CaPtGe2 (space group Cmcm, orthorhombic) was studied in DFT (r2SCAN), where its E_hull equals 33 meV/atom, its atomisation energy per atom equals 4.64 eV atom⁻¹, its N(EF) equals 0.38 per eV per atom, its unenhanced Sommerfeld coefficient γ equals 3.56 mJ/(mol K²), its theoretical density equals 7.75 g cm⁻³ and its formation energy per atom including spin-orbit coupling equals -0.747 eV atom⁻¹.
Gd2Ge2O7 (space group Fd-3m, cubic) was studied in DFT (r2SCAN), where its CV,m at 50 K equals 29 J/(mol K), its CV,m at 100 K equals 77 J/(mol K), its CV,m at 200 K equals 161 J/(mol K), its CV,m at 298 K equals 207 J/(mol K), its CV,m at 600 K equals 254 J/(mol K) and its CV,m at 1000 K equals 266 J/(mol K).
Within DFT (r2SCAN), NiPt12Cu6 (space group R-3, rhombohedral) is found to have an E_hull of 34 meV/atom, an atomisation energy per atom of 5.18 eV atom⁻¹, a N(EF) of 0.74 per eV per atom, an unenhanced Sommerfeld coefficient γ of 33.2 mJ/(mol K²), a theoretical density of 17.36 g cm⁻³ and a formation energy per atom including spin-orbit coupling of -0.114 eV atom⁻¹.
Within r2SCAN+rVV10, amorphous germanium-selenium-sulfur (19 at.% Ge, 72 at.% Se and 9 at.% S) (remark: a learned potential made the glass) is found to have a vibrational entropy (300 K) of 4.90 k_B per atom and a zero-point energy of 28.9 meV/atom.
Within r2SCAN+rVV10, harmonic, TmAgTe2 (space group P-3m1, trigonal) is found to have a band-edge frequency ratio f_upper/f_lower of the first phononic bandgap calculated with r2SCAN (1 if no gap exists) of 1, a r2SCAN ZPE of 16.7 meV/atom and an entropy of lattice vibrations at 298 K at the r2SCAN level of 193.6 J/(mol K).
Within DFT (r2SCAN), Ag6Al (space group C2/m, monoclinic) is found to have an E_hull of 27 meV/atom, an atomisation energy per atom of 2.99 eV atom⁻¹, a N(EF) of 0.26 per eV per atom, an unenhanced Sommerfeld coefficient γ of 4.27 mJ/(mol K²) and a theoretical density of 9.44 g cm⁻³.
Within DFT (r2SCAN), Ti4Al3 (space group P6/mmm) is found to have an E_hull of 5 meV/atom, an atomisation energy per atom of 4.61 eV atom⁻¹, a N(EF) of 0.51 per eV per atom, an unenhanced Sommerfeld coefficient γ of 8.40 mJ/(mol K²) and a theoretical density of 4.00 g cm⁻³.
Within DFT (r2SCAN), Be2Sn2As3P (space group C2, monoclinic) is found to have a CV,m at 50 K of 44.0 J/(mol K), a CV,m at 100 K of 94.4 J/(mol K), a CV,m at 200 K of 148.0 J/(mol K), a CV,m at 298 K of 171.2 J/(mol K), a CV,m at 600 K of 191.2 J/(mol K) and a CV,m at 1000 K of 196.8 J/(mol K).
Within PBEsol+DMFT, Zr2PdCu (space group P4/mmm, tetragonal) is found to have a Sommerfeld coefficient of 11.696 mJ/(mol K²).
Zn2Mn2Nb2O9 (space group P-3c1) was studied in r2SCAN+U, where its CV,m at 50 K equals 50 J/(mol K), its CV,m at 100 K equals 132 J/(mol K), its CV,m at 200 K equals 240 J/(mol K), its CV,m at 298 K equals 296 J/(mol K), its CV,m at 600 K equals 350 J/(mol K) and its CV,m at 1000 K equals 364 J/(mol K).
Within PBEsol+DMFT, CoAg2Ni6Cu6 (space group Fmm2, orthorhombic) (at 4 GPa) is found to have a Sommerfeld coefficient of 154.7 mJ/(mol K²).
Within DFT (r2SCAN), Rh2CdGa (space group P4/mmm, tetragonal) is found to have an E_hull of 0.0 meV/atom, an atomisation energy per atom of 4.21 eV atom⁻¹, a N(EF) of 0.32 per eV per atom, an unenhanced Sommerfeld coefficient γ of 3.00 mJ/(mol K²) and a theoretical density of 10.84 g cm⁻³.
Within r2SCAN+DMFT at 600 K with a fixed double counting, Y12FeCo4Pb (space group Immm, orthorhombic) (double counting: fixed, bands: r2scan, kelvin: 600) is found to have a magnetic-ion contribution to the states at the poorer edge of the DMFT gap (0 if there is no gap or a wide band sets it) of 0.00 % and an electronic heat capacity coefficient by DMFT of 16 mJ/(mol K²).
ScTi2Fe3 (space group P4/mmm, tetragonal) was studied in PBEsol+DMFT, where its Sommerfeld coefficient equals 13.050 mJ/(mol K²).
Within DFT (r2SCAN), Bi2CuIrO8 (space group Cmmm, orthorhombic) is found to have a CV,m at 50 K of 48 J/(mol K), a CV,m at 100 K of 113 J/(mol K), a CV,m at 200 K of 198 J/(mol K), a CV,m at 298 K of 241 J/(mol K), a CV,m at 600 K of 282 J/(mol K) and a CV,m at 1000 K of 293 J/(mol K).
CaAl4Te7 (space group Pmn2_1, orthorhombic) was studied in r2SCAN+rVV10, where its CV,m at 50 K equals 124 J/(mol K), its CV,m at 100 K equals 197 J/(mol K), its CV,m at 200 K equals 259 J/(mol K), its CV,m at 298 K equals 280 J/(mol K), its CV,m at 600 K equals 294 J/(mol K) and its CV,m at 1000 K equals 298 J/(mol K).
D019 Mg3Sn was studied in DFT (r2SCAN), where its entropy of lattice vibrations at 50 K equals 15.6 J/(mol K), its entropy of lattice vibrations at 100 K equals 49.2 J/(mol K), its entropy of lattice vibrations at 200 K equals 104.0 J/(mol K), its entropy of lattice vibrations at 298 K equals 140.8 J/(mol K), its entropy of lattice vibrations at 600 K equals 208.8 J/(mol K) and its entropy of lattice vibrations at 1000 K equals 259.2 J/(mol K).
Within DFT (r2SCAN), Sr2AgIn3Al4 (space group P-4m2, tetragonal) is found to have an E_hull of 61 meV/atom, an atomisation energy per atom of 3.11 eV atom⁻¹, a N(EF) of 0.24 per eV per atom, an unenhanced Sommerfeld coefficient γ of 5.7 mJ/(mol K²) and a theoretical density of 5.04 g cm⁻³.
Within PBEsol+DMFT, TiFe4Zn (space group F-43m, cubic) (+1.6% biaxial strain in the (110) plane) is found to have a Sommerfeld coefficient of 75.06 mJ/(mol K²).
Tl3Fe2Cl8 (space group P-1, triclinic) was studied in r2SCAN+U+rVV10, where its E_hull equals 58 meV/atom, its N(EF) equals 0.70 per eV per atom, its unenhanced Sommerfeld coefficient γ equals 21.3 mJ/(mol K²), its theoretical density equals 4.53 g cm⁻³ and its formation energy per atom including spin-orbit coupling equals -1.072 eV atom⁻¹.
Within DFT (r2SCAN), TlCd(NO2)3 (space group R3, rhombohedral) is found to have a CV,m at 50 K of 77 J/(mol K), a CV,m at 100 K of 133 J/(mol K), a CV,m at 200 K of 176 J/(mol K), a CV,m at 298 K of 197 J/(mol K), a CV,m at 600 K of 236 J/(mol K) and a CV,m at 1000 K of 257 J/(mol K).
D019 Co3Pt (space group P63/mmc) was studied in DFT (r2SCAN), where its entropy of lattice vibrations at 50 K equals 8.0 J/(mol K), its entropy of lattice vibrations at 100 K equals 33.6 J/(mol K), its entropy of lattice vibrations at 200 K equals 83.6 J/(mol K), its entropy of lattice vibrations at 298 K equals 119.2 J/(mol K), its entropy of lattice vibrations at 600 K equals 186.0 J/(mol K) and its entropy of lattice vibrations at 1000 K equals 236.4 J/(mol K).
Within DFT (r2SCAN), K3Tb(PO4)2 (space group P2_1/m, monoclinic) is found to have an entropy of lattice vibrations at 50 K of 24 J/(mol K), an entropy of lattice vibrations at 100 K of 90 J/(mol K), an entropy of lattice vibrations at 200 K of 209 J/(mol K), an entropy of lattice vibrations at 298 K of 301 J/(mol K), an entropy of lattice vibrations at 600 K of 500 J/(mol K) and an entropy of lattice vibrations at 1000 K of 666 J/(mol K).
Within DFT (r2SCAN), NiPt4 (space group I4/m) is found to have an E_hull of 33 meV/atom, an atomisation energy per atom of 5.53 eV atom⁻¹, a N(EF) of 1.19 per eV per atom, an unenhanced Sommerfeld coefficient γ of 14.00 mJ/(mol K²), a theoretical density of 19.16 g cm⁻³ and a formation energy per atom including spin-orbit coupling of -0.045 eV atom⁻¹.